With r²SCAN, we obtain for 9M-barium iridate a N(E) within ~0.4 eV of E_F of 0.349 states/eV per atom, a DOS spin polarization near E_F of -38.17 % and a maximum local spin moment of 0.595 μB.
With r2SCAN+rVV10, we obtain for the thallium lanthanum sulfide TlLa3S6 (Cmc21) a S 3p electron count per atom (filled states) of 4.7 and a centre of gravity of the occupied S 3p states with respect to the top of the valence band of -1.53 eV.
Calculations on Sc3RhO6 (R-3) (at 300 K) with r²SCAN yield a percentage ratio of third-order to harmonic forces under classical thermal sampling of 15, a percentage of the inverse lifetime of heat-carrying phonons due to four-phonon collisions of 2 and a wave-like tunneling share of κ_L in percent of 4.
Calculations on the lithium vanadium telluride LiVTe2 (C2/m) with r2SCAN+rVV10 yield a net magnetic moment μ of 0.51 μ_B/atom.
Calculations on negative charge carriers (e⁻) in ordered Hf0.5Ti0.5Se2 (P2/m) with r2SCAN+SOC (remark: The undoped crystal's own electrons and holes change the coefficient by 10 μV/K or more up to 10²⁰ per cm³ at 300 K, up to 10²⁰ at 600 K and up to 10²¹ at 900 K, and the second set's often at heavier doping and lower temperature too. Those values, of which some even have their sign reversed, hang on the overlap, and on giving electrons and holes the same relaxation time. r2SCAN can close a real gap. HSE06 gives these bands a gap of 0.27 eV) yield a peak thermoelectric power factor per relaxation time at 300 K of 22 ×10¹⁰ W/(m K² s), a peak thermoelectric power factor per relaxation time at 600 K of 53 ×10¹⁰ W/(m K² s) and a peak thermoelectric power factor per relaxation time at 900 K of 60 ×10¹⁰ W/(m K² s).
Calculations on C10H10N2NiS8 (P21/c) with HSE06 yield a calculated band gap of 0.28 eV.
Calculations on LaRh3B (Pm-3m) with r²SCAN yield a bulk modulus B of 176 GPa.
With r²SCAN, we obtain for lithium yttrium borate (P21/c) a shortest B–O bond length of 1.35 Å, a shortest Li–O bond length of 1.84 Å and a shortest Y–O bond length of 2.29 Å.
With r²SCAN, we obtain for TbPtAl intermetallic (Pnma) a density of states at the Fermi level with spin-orbit coupling of 0.48 per eV per atom.
With HSE06+SOC, we obtain for negative charge carriers (e⁻) in selenium monosulfide (P1) a maximum S²σ/τ at 300 K for abs(S) ≥ 100 μV/K of 11 ×10¹⁰ W/(m K² s).
With r²SCAN, we obtain for ordered Cd0.2Hg0.4Zn0.4Se (R3m) (remark: without LO-TO splitting) a highest optical phonon frequency at Γ of 223 cm-1.
With r²SCAN, we obtain for the (10-1) face of nickel iridium germanide NiIr3Ge4 (Pm) (no spin) a surface energy σ of 1.70 J m-2.
With r²SCAN, we obtain for Rh3PtZn4 intermetallic (P4/mmm) a lightness in the CIE L*a*b* color space of 78, an a* value of -1, a b* of 1 and a C* value in CIELAB color space of 2.
With HSE06, we obtain for Ta3ZrW2 intermetallic (P4/mmm) (+3% uniaxial strain along [001]) a calculated band gap of 0.00 eV.
With r²SCAN, we obtain for AgCd2GaS4 (I-42m) (remark: signs depend on the cell's orientation) a piezoelectric charge coefficient d14 of -12.8 pC/N and a piezoelectric charge coefficient d36 of -7.3 pC/N.
With r²SCAN, we obtain for AuInGa intermetallic (P4/nmm) a shortest Au–Ga bond length of 2.66 Å and a shortest Au–In bond length of 2.85 Å.
Calculations on the niobium vanadium fluoride NbVF6 (Fm-3m) with r2SCAN+U yield an energy above hull (E_hull) of 11 meV per atom and a theoretical density of 3.26 g/cc.
With r²SCAN, we obtain for Ca2PtAu2 (C2/m) an E_form of -0.81 eV/atom.
Calculations on CoPt3Bi8 (P2/m) with r2SCAN+rVV10 yield a density of states at the Fermi level of 0.32 per eV per atom.
With HSE06, we obtain for MgUCl6 (C2/m) a calculated band gap of 3.16 eV.
Calculations on sodium metaborate (R-3c) with revPBE yield a cell length a of 12.113 Å and a c of 6.861 Å. Experiment gives NaBO2 (R-3c) a = 11.93, c = 6.46 Å.
Calculations on Ba2Ca3Al5Si5 (P-6m2) with r²SCAN yield a free-carrier plasma energy without interband screening of 3.31 eV, a minimum Drude plasma frequency over polarization directions of 1.80 eV, a lowest plasmon energy of 12.23 eV, an opaque-surface solar absorptance α_sol of 57 %, a T_vis of a 10 nm film of 39 % and a width of the photon-energy range with hyperbolic dispersion of 0.00 eV.
With r²SCAN, we obtain for the zirconium vanadium germanide ZrVGe2 (Cmmm) a largest atom-resolved magnetic moment of 1.27 μB, a net magnetization of 0.00 T, an absolute spin polarisation at the Fermi level of 4 % and an energy advantage of parallel spin alignment over the best alternative arrangement of -33 meV per magnetic atom.
With GW (G0W0@r2SCAN), we obtain for the copper indium oxide Cu2InO4 (I41/a) a VBM quasiparticle weight Z of 0.66 and a Z(CBM) of 0.66.
Calculations on copper(II) triflate (P-1) with r2SCAN+rVV10 yield an average Cu vibrational frequency ω_av of 195 cm-1, an average C vibrational frequency ω_av of 965 cm-1, an average S vibrational frequency ω_av of 669 cm-1, an average O vibrational frequency ω_av of 512 cm-1 and an average F vibrational frequency ω_av of 378 cm-1.
With HSE06, we obtain for the lead hafnium oxide PbHf3O8 (P2) a calculated direct band gap of 3.98 eV, a calculated E_g (with SOC) of 3.95 eV and a calculated min. direct gap (incl. SOC) of 4.00 eV.
With r²SCAN, we obtain for Nb2Pd9Al intermetallic (P4/mmm) a resistivity × MFP, worst axis of 28.4 ×10⁻¹⁶ Ω m² and a degree of transport spin polarisation of 18 %.
With HSE06+SOC, we obtain for the In0.0625Ga0.9375P0.5625Sb0.4375/In0.5Al0.3125Ga0.1875P interface on GaAs(001) a valence band offset E_v(first layer) − E_v(second layer) of 1.056 eV, a calculated energy gap of the first layer of 1.262 eV and a calculated energy gap of the second layer of 2.198 eV.
Calculations on Nb5Rh4Pd intermetallic (P4/mmm) with r²SCAN yield a width of the photon-energy range with hyperbolic dispersion of 0.00 eV and a mean imaginary dielectric constant ε₂ due to interband transitions at wavelengths of 800 to 2500 nm of 35.
Calculations on the thallium thorium telluride Tl2ThTe3 (P21/m) with r2SCAN+rVV10 yield a net magnetic moment μ of 0.00 μ_B/atom.
With r2SCAN+SOC, we obtain for C22H30N4O6 (P-1) a SOC-induced valence-band spin splitting of 0.00 meV, a linear-in-k valence-band spin-splitting parameter of 0.00 eV Å, a conduction band spin-splitting energy of 0.00 meV and a conduction-band spin-splitting coefficient α of 0.00 eV Å.
With LDA, we obtain for LiNbRuGe (F-43m) a m_e* of 0.32 m₀.